triclinic AsP₇ [No. 1] | HSE06 hybrid DFT | cell volume V (Z = 1): 158.5 Å³ | volume per atom: 19.81 Å³
perovskite LuGaO₃ | r2SCAN+rVV10 | cell volume V (Z = 4): 211.4 Å³
SrYPd4Ga2 [P-6m2] | DFT (PBEsol) | cell volume V (8 atoms): 156.3 Å³ | volume per atom: 19.54 Å³
triclinic HgC₄F₆ [No. 2] | rev-vdW-DF2 | cell volume V (11 atoms): 160.8 Å³ | volume per atom: 14.62 Å³
monoclinic Ga₂Se₅ (gallium selenide) [No. 12] | r2SCAN+D3(BJ) | cell volume V: 348.8 Å³ | number of formula units Z: 2
monoclinic C₄H₃FeO₄P [No. 9] | r2SCAN+D3(BJ) | cell volume V (Z = 4): 687.9 Å³
tetragonal NaLiAg₂HfS₄ [No. 111] | MACE-MPA-0 (machine-learned potential) | cell volume V: 230.5 Å³ | number of formula units Z: 1
rhombohedral Y₃Ni₂Al₃O₁₂ (yttrium nickel aluminum oxide) [No. 148] | r2SCAN meta-GGA | cell volume V (hexagonal axes): 2645 Å³ | number of formula units Z: 12
rhombohedral HgS (mercury sulfide) [No. 160] | PET-OMat-S (machine-learned potential) | cell volume V (hexagonal axes): 486.0 Å³ | number of formula units Z: 9
ZrRuNiZn [F-43m] | optB88-vdW | cell volume V (Z = 4): 239.3 Å³ | volume per atom: 14.96 Å³
cubic Rb₂Te | PET-OMAD-S (machine-learned potential) | cell volume V: 599.1 Å³ | number of formula units Z: 4
tetragonal Sr₂HfSnO₆ (strontium hafnium tin oxide) [No. 123] | r2SCAN meta-GGA | cell volume V (10 atoms): 136.5 Å³
orthorhombic Ba₂Hf₂SiCl₅ [No. 71] | vdW-DF2 (remark: doubtful: it relaxed to a cell whose proportions differ from the given one's by over 8%) | cell volume V (Z = 2): 588.4 Å³ | volume per atom: 29.42 Å³
orthorhombic BaTm₂O₄ (barium thulium oxide) [No. 63] | DFT (PBE) | cell volume V (Z = 4): 432.3 Å³ | volume per atom: 15.44 Å³
tetragonal BaSrCu₂S₂F₂ [No. 99] | PET-MAD-S 1.6 (machine-learned potential) | cell volume V: 142.7 Å³ | number of formula units Z: 1
monoclinic Sc₂Te₃ (scandium telluride) [No. 12] | PET-MAD-S 1.6 (machine-learned potential) | cell volume V (Z = 4): 603.1 Å³ | volume per atom: 30.15 Å³